{"formula": "4H-germanium", "xc": "LDA", "unit cell volume (8 atoms) [Å³]": 177.4, "volume per atom [Å³]": 22.18}
{"formula": "SrCrF6", "sg": "R-3m", "xc": "MACE-MPA-0 (machine-learned potential)", "unit cell volume (hexagonal axes, 24 atoms) [Å³]": 327.7}
{"formula": "Sr2LaScO5", "sg": "P2_1/c", "xc": "r²SCAN", "unit cell volume [Å³]": 587.9, "number of atoms in the cell": 36}
{"formula": "NbSiC2", "sg": "P63mc", "xc": "SCAN", "unit cell volume (Z = 2) [Å³]": 99.21}
{"formula": "ScNi4B4", "sg": "P42/nmc", "xc": "r²SCAN", "unit cell volume (18 atoms) [Å³]": 168.3, "volume per atom [Å³]": 9.350}
{"formula": "CGe2Si5", "sg": "I-42m", "xc": "GFN1-xTB (tight binding)", "unit cell volume [Å³]": 306.4, "number of atoms in the cell": 16}
{"formula": "Na2NiO2", "sg": "Immm", "xc": "SevenNet-l3i5 (machine-learned potential)", "unit cell volume [Å³]": 127.7, "number of atoms in the cell": 10, "volume per atom [Å³]": 12.77}
{"formula": "Sr3FeWO7", "sg": "I4mm", "xc": "PBE", "unit cell volume (24 atoms) [Å³]": 331.0, "volume per atom [Å³]": 13.79}
{"formula": "Sn3As2Se3S3", "sg": "P1", "xc": "PET-OMat-S (machine-learned potential)", "unit cell volume [Å³]": 302.9, "number of atoms in the cell": 11}
{"formula": "bismuth scandate", "sg": "R3c", "xc": "MACE-MPA-0 (machine-learned potential)", "unit cell volume (hexagonal axes) [Å³]": 427.5, "number of formula units Z": 6}
{"formula": "BaSrAlNbO6", "sg": "F-43m", "xc": "LDA", "unit cell volume [Å³]": 472.4, "number of formula units Z": 4, "volume per atom [Å³]": 11.81}
{"formula": "RbLi(NO3)2", "sg": "R-3", "xc": "r²SCAN", "unit cell volume (hexagonal axes) [Å³]": 397.2, "number of formula units Z": 3}
{"formula": "zinc-blende GaBi", "sg": "F-43m", "xc": "r2SCAN+D4", "unit cell volume [Å³]": 253.0, "number of formula units Z": 4}
{"formula": "ordered Mg0.375Hg0.125Zn0.5Se", "sg": "P3m1", "xc": "SevenNet-l3i5 (machine-learned potential)", "unit cell volume (16 atoms) [Å³]": 413.9, "volume per atom [Å³]": 25.87}
{"formula": "BiAlS3", "sg": "P2_1/m", "xc": "PBEsol", "unit cell volume [Å³]": 229.5, "number of formula units Z": 2, "volume per atom [Å³]": 22.95}
{"formula": "Ti4RuPd", "sg": "P4/mmm", "xc": "MACE-MPA-0 (machine-learned potential)", "unit cell volume [Å³]": 93.89, "number of formula units Z": 1, "volume per atom [Å³]": 15.65}
{"formula": "Y2ZnGeO6", "sg": "I-42m", "xc": "r²SCAN", "unit cell volume (20 atoms) [Å³]": 264.8}
{"formula": "SnSeO5", "sg": "C2/c", "xc": "r²SCAN", "unit cell volume (Z = 4) [Å³]": 402.5}
{"formula": "In6NP5", "sg": "P3m1", "xc": "r²SCAN", "unit cell volume (12 atoms) [Å³]": 287.9, "volume per atom [Å³]": 23.99}
{"formula": "Ta2NbAsO10", "sg": "Pm", "xc": "PBE", "unit cell volume [Å³]": 191.0, "number of atoms in the cell": 14, "volume per atom [Å³]": 13.64}
{"formula": "ZrTi2W", "sg": "P4/mmm", "xc": "PET-MAD-S 1.6 (machine-learned potential)", "unit cell volume [Å³]": 73.18, "number of atoms in the cell": 4, "volume per atom [Å³]": 18.30}
{"formula": "LaAu2Ge2", "sg": "I4/mmm", "xc": "r²SCAN", "unit cell volume (Z = 2) [Å³]": 209.5, "volume per atom [Å³]": 20.95}
{"formula": "ScMn2Zn4", "sg": "I4/mmm", "xc": "MACE-MPA-0 (machine-learned potential)", "remark": "not the ground state", "unit cell volume [Å³]": 212.0, "number of atoms in the cell": 14}
{"formula": "HgTe", "sg": "F-43m", "xc": "PET-MAD-S 1.6 (machine-learned potential)", "unit cell volume (Z = 4) [Å³]": 284.6}
{"formula": "C40 titanium disilicide", "sg": "P6_222", "xc": "PBEsol", "unit cell volume [Å³]": 124.4, "number of atoms in the cell": 9}
{"formula": "Sc3RhPdGa3Ge", "sg": "P-6", "xc": "r²SCAN", "unit cell volume [Å³]": 156.0, "number of atoms in the cell": 9}
{"formula": "SeF4", "sg": "P21", "xc": "HSE06+D3(BJ)", "remark": "doubtful: this method may have relaxed the cell to another structure than the given one", "unit cell volume [Å³]": 169.7, "number of atoms in the cell": 10}
{"formula": "PmAgBi2", "sg": "P4/nmm", "xc": "r2SCAN+rVV10", "unit cell volume (8 atoms) [Å³]": 213.8}
{"formula": "Eu2Au4ZnGaIn2", "sg": "C222", "xc": "PBEsol", "unit cell volume [Å³]": 436.2, "number of atoms in the cell": 20}
{"formula": "TiNi3", "sg": "Pmmn", "xc": "PET-MAD-S 1.6 (machine-learned potential)", "unit cell volume [Å³]": 91.94, "number of formula units Z": 2, "volume per atom [Å³]": 11.49}
{"formula": "CuPdO2", "sg": "Pmna", "xc": "r²SCAN", "unit cell volume (8 atoms) [Å³]": 92.48}
{"formula": "Pb4SSe2Te", "sg": "P-4m2", "xc": "PBEsol", "unit cell volume [Å³]": 316.7, "number of atoms in the cell": 8}